Calculated properties

| Formula | Symmetry | System | Method | Remark | Result |
|---|---|---|---|---|---|
| tetragonal K3SeO4F | I4/mcm, #140 | Sm on the K site, site 8h at 0.19 0.69 0, in the growth that favours it most | r2SCAN with HSE06 band edges | further charges may be stable | energy of formation for net charge +2 with the electron chemical potential at the VBM -5.00 eV; energy of formation for net charge +1 with the electron chemical potential at the VBM -0.85 eV; energy of formation for net charge 0 with the electron chemical potential at the VBM 2.90 eV |
| Li5TaO5 | C2/m | Ti on Ta's site, in the growth that favours it most | r2SCAN with HSE06 band edges | - | energy of formation for net charge 0 with the electron chemical potential at the VBM 1.36 eV; energy of formation for net charge -1 with the electron chemical potential at the VBM 2.45 eV; energy of formation for net charge -2 with the electron chemical potential at the VBM 7.77 eV |
| monoclinic Bi2WO10Te2 | C2/c, #15 | Sn on the Bi site, in the growth that favours it most | r2SCAN+rVV10 with HSE06 band edges | - | energy of formation for net charge 0 with the electron chemical potential at the VBM 1.93 eV; energy of formation for net charge -1 with the electron chemical potential at the VBM 3.88 eV |
| tetragonal InCd2AgS4 | I-42m, #121 | Cd vacancy defect, in the growth that favours it most | r2SCAN+rVV10 with HSE06 band edges | further charges may be stable | energy of formation for net charge +2 with the electron chemical potential at the VBM 1.94 eV; energy of formation for net charge 0 with the electron chemical potential at the VBM 2.54 eV; energy of formation for net charge -1 with the electron chemical potential at the VBM 2.83 eV; energy of formation for net charge -2 with the electron chemical potential at the VBM 3.76 eV |
| orthorhombic magnesium diselenite (MgSe2O5) | Pbcn, #60 | O vacancy defect, site 8d at 0.19 0.21 0.16, in the growth that favours it most | r2SCAN with HSE06 band edges | further charges may be stable | energy of formation for net charge +2 with the electron chemical potential at the VBM -1.54 eV; energy of formation for net charge +1 with the electron chemical potential at the VBM -0.27 eV; energy of formation for net charge 0 with the electron chemical potential at the VBM 1.40 eV |
| monoclinic Sr2P2S6 | P2_1/c, #14 | Sr vacancy defect, in the growth that favours it most | r2SCAN with HSE06 band edges | further charges may be stable | energy of formation for net charge +1 with the electron chemical potential at the VBM 2.03 eV; energy of formation for net charge 0 with the electron chemical potential at the VBM 3.38 eV; energy of formation for net charge -2 with the electron chemical potential at the VBM 4.28 eV |
| orthorhombic SnAg2TeSe2 | Cmc2_1, #36 | F on the Te site, in the growth that favours it most | r2SCAN+rVV10 with HSE06 band edges | - | energy of formation for net charge +1 with the electron chemical potential at the VBM 1.32 eV; energy of formation for net charge -1 with the electron chemical potential at the VBM 1.80 eV |
| sinoite (disilicon dinitride oxide) | - | interstitial Ta atom, in the growth that favours it most | r2SCAN with HSE06 band edges | further charges may be stable | energy of formation for net charge +4 with the electron chemical potential at the VBM -1.69 eV; energy of formation for net charge -2 with the electron chemical potential at the VBM 17.84 eV |
| zircon-type ZrSiO4 | - | Si vacancy defect, in the growth that favours it most | r2SCAN with HSE06 band edges | - | energy of formation for net charge +2 with the electron chemical potential at the VBM 3.52 eV; energy of formation for net charge +1 with the electron chemical potential at the VBM 4.66 eV; energy of formation for net charge 0 with the electron chemical potential at the VBM 6.50 eV; energy of formation for net charge -1 with the electron chemical potential at the VBM 8.95 eV; energy of formation for net charge -4 with the electron chemical potential at the VBM 17.55 eV |
| monoclinic Bi2CaO4 | C2/m, #12 | Sn on the Bi site, in the growth that favours it most | r2SCAN with HSE06 band edges | - | energy of formation for net charge +1 with the electron chemical potential at the VBM -0.12 eV; energy of formation for net charge -1 with the electron chemical potential at the VBM 3.87 eV |
| Ba2CaTe3 | P-3m1 | La on Ca's site, in the growth that favours it most | r2SCAN+rVV10 with HSE06 band edges | - | energy of formation for net charge +1 with the electron chemical potential at the VBM -1.86 eV; energy of formation for net charge -2 with the electron chemical potential at the VBM 5.02 eV; energy of formation for net charge -3 with the electron chemical potential at the VBM 7.38 eV |
| Zn3Se2S | Cc | S on Zn's site, site 4a at 0.02 0.42 0.01, in the growth that favours it most | r2SCAN with HSE06 band edges | - | energy of formation for net charge +2 with the electron chemical potential at the VBM 1.99 eV; energy of formation for net charge +1 with the electron chemical potential at the VBM 2.08 eV; energy of formation for net charge 0 with the electron chemical potential at the VBM 2.61 eV; energy of formation for net charge -1 with the electron chemical potential at the VBM 4.21 eV; energy of formation for net charge -2 with the electron chemical potential at the VBM 6.05 eV |
| WO3 | P-421m | interstitial Cu, in the growth that favours it most | r2SCAN with HSE06 band edges | The perfect crystal gains by a distortion that a defect or a carrier set off in another calculation, so it is probably unstable at 0 K, and these numbers are for the undistorted form | energy of formation for net charge +2 with the electron chemical potential at the VBM -3.53 eV; energy of formation for net charge +1 with the electron chemical potential at the VBM -1.53 eV; energy of formation for net charge 0 with the electron chemical potential at the VBM 0.93 eV |
| BaBi2O4 | C2/m | Pb on Bi's site, site 4i at 0.1 0 0.81, in the growth that favours it most | r2SCAN+rVV10 with HSE06 band edges | - | energy of formation for net charge +1 with the electron chemical potential at the VBM 0.65 eV; energy of formation for net charge 0 with the electron chemical potential at the VBM 1.29 eV; energy of formation for net charge -1 with the electron chemical potential at the VBM 2.33 eV |
| cubic Sc2O3 | Ia-3 | interstitial Cr, in the growth that favours it most | r2SCAN with HSE06 band edges | further charges may be stable | energy of formation for net charge +6 with the electron chemical potential at the VBM -6.86 eV; energy of formation for net charge +5 with the electron chemical potential at the VBM -7.39 eV; energy of formation for net charge +4 with the electron chemical potential at the VBM -7.34 eV; energy of formation for net charge +3 with the electron chemical potential at the VBM -6.78 eV; energy of formation for net charge +1 with the electron chemical potential at the VBM -0.11 eV; energy of formation for net charge 0 with the electron chemical potential at the VBM 4.55 eV |
| collinsite (Ca2Mg(PO4)2·2H2O) | - | Mg vacancy defect, in the growth that favours it most | r2SCAN with HSE06 band edges | further charges may be stable | energy of formation for net charge +4 with the electron chemical potential at the VBM 2.14 eV; energy of formation for net charge +2 with the electron chemical potential at the VBM 2.05 eV; energy of formation for net charge +1 with the electron chemical potential at the VBM 2.47 eV; energy of formation for net charge 0 with the electron chemical potential at the VBM 3.70 eV; energy of formation for net charge -1 with the electron chemical potential at the VBM 4.79 eV; energy of formation for net charge -2 with the electron chemical potential at the VBM 7.16 eV |